Ac1 Bi2 Cs3 Se6 (C2/m, no. 12) by r²SCAN+rVV10 shifted to the HSE06 gap -> n(0) 2.64, optical permittivity ε_opt 6.97, refractive index at a wavelength of 589 nm 2.95, static electronic birefringence 0.159, birefringence at 589 nm 0.253, direct absorption edge (α = 1 μm⁻¹) 2.96 eV
Ge1 Sc1 Se3 Tl1 (P21/m, no. 11) by r²SCAN+rVV10 shifted to the HSE06 gap -> n(0) 3.10, optical permittivity ε_opt 9.63, refractive index at a wavelength of 589 nm 3.56, static electronic birefringence 0.361, birefringence at 589 nm 0.602, direct absorption edge (α = 1 μm⁻¹) 1.67 eV
As1 Rb2 Sb1 Zn2 (P-6m2, no. 187) by r²SCAN+rVV10 -> ΔEf -0.50 eV/atom
SrCaSiO4 (strontium calcium orthosilicate) (Cmcm, no. 63) by GGA-PBEsol -> GH 93.08 GPa, aggregate Young's modulus Y (VRH) 231.3 GPa, Poisson's ratio (Voigt–Reuss–Hill average) 0.242, longitudinal acoustic velocity (polycrystalline average) 7.693 km s⁻¹, polycrystalline transverse sound velocity 4.486 km s⁻¹
La6Co2Rh (P-31m) by r²SCAN+rVV10 -> exfoliation energy 52.8 meV Å⁻², exfoliation energy 253 meV atom⁻¹, E_exf (lower-energy stacking) 58.4 meV Å⁻², monolayer DOS at EF 0.87 per eV per atom, monolayer WF 2.69 eV
C5H7AgO2 (P21/c, no. 14) by r²SCAN+rVV10 -> exfoliation energy 12.5 meV Å⁻², exfoliation energy 11 meV atom⁻¹, monolayer ionization potential 4.55 eV, electron affinity of the monolayer 1.75 eV
Al7 Cu8 Nb1 O16 (R-3m, no. 166) by B3LYP -> largest atomic magnetic moment 0.91 μ_B, Js 0.00 T, magnetic energy difference ΔE = E_other − EFM (lowest-energy other order) -24 meV per magnetic atom
As1 In3 P2 (Pmm2, no. 25) by r²SCAN50 -> computed Eg^dir 3.210 eV
C28H28N4O2S2 (P-1, no. 2) by r²SCAN+rVV10 -> bulk modulus K 12 GPa
Br1 Cl3 K2 Pd1 (Amm2, no. 38) by r²SCAN+rVV10 -> E above hull 1 meV atom⁻¹, E_coh 3.25 eV/atom, mass per unit volume 3.03 g/cc
Zn2SnSi2As2Se (P-4m2) by r2SCAN meta-GGA -> bulk modulus K 68 GPa
Sc8CO3N4 (R-3m) by r2SCAN meta-GGA -> Fermi-level DOS projected onto Sc 3d orbitals (per eV per Sc atom) 0.30, Fermi-level DOS projected onto C 2p orbitals (per eV per C atom) 0.080, Fermi-level DOS projected onto O 2p orbitals (per eV per O atom) 0.033, Fermi-level DOS projected onto N 2p orbitals (per eV per N atom) 0.039